DFT results

Q: What does DFT (r2SCAN) give for Lu₃Pt₄Al₇ in Immm?
A: The density ρ is 9.98 g cm⁻³, the atomisation energy per atom is 5.34 eV/atom and the density of states at the Fermi level is 0.377 per eV per atom.

In the lab, PtBr2 (phase not stated) shows a density of 6.65 g/cm³ (298 K) and a cohesive energy of 2.96 eV per atom (heats of formation).
Task: estimate the r2SCAN+rVV10 result for PtBr₂ in C2/m.
Answer: density ρ 7.27 g cm⁻³, energy above the convex hull of competing phases 71 meV atom⁻¹ and atomisation energy per atom 3.25 eV/atom